1. CdAl (Fd-3m): DFT (LDA) unit-cell volume (16 atoms) 310.0 Å³
2. Cs2ZrSeCl4 (P4/mmm): DFT (r2SCAN) conventional cell volume (Z = 1) 292.6 Å³
3. CaY12Co6 (Im-3): DFT (r2SCAN) unit cell volume 978.5 Å³, number of formula units Z 2
4. VW5Mo6 (Immm): DFT (PBEsol) volume of the unit cell 366.9 Å³, number of formula units Z 2
5. TlMgVO4 (R3): DFT (r2SCAN) volume of the conventional unit cell (hexagonal axes) 378.6 Å³, number of atoms in the cell 21
6. Ni4Au2Si7 (C2/m): DFT (PBEsol) unit cell volume 355.8 Å³, number of atoms in the cell 26
7. MoPt2-type VPt2 (Immm): DFT (PBEsol) unit cell volume 84.79 Å³, number of atoms in the cell 6
8. La8PTe4S3 (R-3m): r²SCAN+rVV10 conventional cell volume (hexagonal axes) 1422 Å³, number of atoms in the cell 48, volume per atom 29.62 Å³